DFT results

Crystal	Symmetry	Theory	Reflectance (λ = 450 nm) [%]	Reflectance (λ = 550 nm) [%]	Reflectance (λ = 633 nm) [%]	Reflectance (λ = 650 nm) [%]
zirconium tantalum nitride (ZrTa<sub>3</sub>N<sub>6</sub>)	P2<sub>1</sub>/m	r²SCAN	37	32	29	29
Sr-Pd-Zn-Al compound Sr<sub>2</sub>Pd<sub>4</sub>Zn<sub>3</sub>Al	P-4m2	r²SCAN	54	68	69	69
ScRuSi	Pnma	r²SCAN	47	50	50	50
Mg-Au-In compound Mg<sub>4</sub>Au<sub>2</sub>In<sub>5</sub>	P2/m	r²SCAN	81	82	85	85
Pt-Au-In compound Pt<sub>6</sub>AuIn	P4/mmm	r²SCAN	59	66	65	65
La-Cu-Al compound La<sub>6</sub>Cu<sub>5</sub>Al	Cmmm	r²SCAN	54	55	56	56
Pd3Ag	Pmm2	r²SCAN	57	60	63	64
Zn-Ga compound ZnGa	Cmcm	r²SCAN	85	85	83	83
Sc3AuN	C2/c	r²SCAN	38	39	38	38
Sc<sub>2</sub>AsSe	Pmmn	r²SCAN	32	28	25	24
Y2Ru3Ga	P63/mmc	r²SCAN	56	60	58	59
Sc-Fe-Pt compound Sc<sub>2</sub>FePt	P4/mmm	r²SCAN	45	49	55	55
Pd-Zn compound Pd<sub>8</sub>Zn	I4/mmm	r²SCAN	63	68	71	71
Ni-Pd-Pt-Au compound NiPdPtAu	P4mm	r²SCAN	60	67	70	70
TiPt2Ga2	Pmmn	r²SCAN	50	55	50	51
Ti2ZnB2	Cmmm	r²SCAN	47	47	48	49
Ti2TaB6	P6/mmm	r²SCAN	49	52	53	53
scandium silver carbide (Sc<sub>3</sub>AgC)	R-3c	r²SCAN	46	47	42	41
TaWIr2	P4/mmm	r²SCAN	54	53	49	48
barium gold phosphide (BaAu<sub>2</sub>P)	I-4m2	r²SCAN+rVV10	47	34	27	27
Ba-Pt-Cu compound Ba<sub>2</sub>Pt<sub>2</sub>Cu	Immm	r²SCAN	40	41	46	47
Y-Ni-Al compound Y<sub>2</sub>Ni<sub>7</sub>Al<sub>12</sub>	P-6	r²SCAN	48	50	51	52
Hf3CBi2	Immm	r²SCAN+rVV10	48	46	44	43
palladium gold antimonide (Pd<sub>3</sub>Au<sub>2</sub>Sb<sub>2</sub>)	C2/m	r²SCAN	53	54	58	59
LaTe	P63/mmc	r²SCAN+rVV10	27	19	23	26
calcium copper germanide (Ca<sub>2</sub>Cu<sub>3</sub>Ge<sub>2</sub>)	C2/m	r²SCAN	51	56	58	58
YIr4Zn8	I4/mmm	r²SCAN	40	39	54	56
Sc-Zn compound ScZn<sub>3</sub>	P6<sub>3</sub>/mmc	r²SCAN	53	60	63	64
Sc-Zr-Ni-In compound ScZrNi<sub>4</sub>In<sub>2</sub>	P-6m2	r²SCAN	47	42	40	43
CuAgZnGa	P4mm	r²SCAN	78	78	76	76
Y-Sc compound Y<sub>5</sub>Sc<sub>4</sub>	I4/mmm	r²SCAN	47	51	55	55
zirconium palladium silicide (ZrPd<sub>6</sub>Si<sub>4</sub>)	P-6m2	r²SCAN	47	48	49	50